## CaRhBN(101) surface (space group P4/nmm), Ca termination above Rh
DFT (r2SCAN) results
E$_{surf}$: 1.74 J m⁻²

## BeGeN2 (space group Pna21), (110) surface
DFT (r2SCAN) results
remark: may be polar
E$_{surf}$: 2.24 J m⁻²

## C40 chromium disilicide, free carriers (electrons)
HSE06 + spin-orbit coupling results
Seebeck coefficient S at T = 600 K and doping concentration 1e+18 cm⁻³: -728 μV/K
Seebeck coefficient S at T = 600 K and doping concentration 1e+19 cm⁻³: -530 μV/K
Seebeck coefficient S at T = 600 K and doping concentration 1e+20 cm⁻³: -335 μV/K
Seebeck coefficient S at T = 600 K and doping concentration 1e+21 cm⁻³: -160 μV/K

## BiAuOSe (space group Cmme)
rev-vdW-DF2 results
remark: doubtful: it includes the strain energy of another functional's geometry
enthalpy of formation: -0.68 eV/atom

## Pb$_{2}$CuO$_{2}$IBr (space group Cm)
hybrid DFT (HSE06) results
maximum absolute local magnetic moment on Cu (atomic-sphere integration): 0.65 μ_B

## Ca$_{2}$ScF$_{7}$ (space group P2$_{1}$/c)
DFT (r2SCAN) results
bulk modulus: 85 GPa

## D0a MoNi$_{3}$
DFT (LDA) results
density of states N(E) averaged over approximately E$_{F}$ ± 0.2 eV: 0.781 states/eV per atom

## Y$_{2}$ZrP$_{3}$ (space group I4/mmm)
hybrid DFT (HSE06) results
lowest ω$_{opt}$(Γ) (< 0 if imaginary): 106.5 1/cm

## carbon (space group Fd$\bar{3}$m), Pt$_\text{C}$ defect
hybrid DFT (HSE06) results
ε(-/2-) − E$_{v}$: 5.10 eV
E$_{c}$ − ε(-/2-): 0.20 eV

## Os(0001) contact to monolayer GaSe
r2SCAN+rVV10 results
energy per unit area to separate the interface into unrelaxed slabs: 0.912 J m⁻²
interlayer distance: 2.469 Å
WF of the contact: 5.465 eV
vacuum level with the sheet relative to that without it: -1.295 eV

## La$_{3}$ONS$_{2}$ (space group C2/m), free carriers (electrons)
HSE06 + spin-orbit coupling results
maximum power factor per unit relaxation time (PF/τ) at 300 K: 6.5 ×10¹⁰ W/(m K² s)
maximum power factor per unit relaxation time (PF/τ) at 600 K: 16 ×10¹⁰ W/(m K² s)
maximum power factor per unit relaxation time (PF/τ) at 900 K: 26 ×10¹⁰ W/(m K² s)

## LaPtCd$_{2}$(113) surface (space group Cmcm)
r2SCAN+rVV10 results
work function: 3.72 eV

## K$_{2}$HgZn$_{3}$F$_{12}$ (space group C2/m)
DFT (r2SCAN) results
magnetization: 0.075 T
degree of spin polarisation at the Fermi energy: -57 %

## C$_{6}$H$_{6}$ClN$_{5}$ (space group P2$_{1}$)
r2SCAN+rVV10 results
bulk modulus: 18 GPa

## thionyl dichloride (space group P2$_{1}$/m)
rVV10 results
volume: 23.4 Å3/atom

## NiAuPb2 (space group P-3m1)
OFR2 results
volume: 21.4 Å3/atom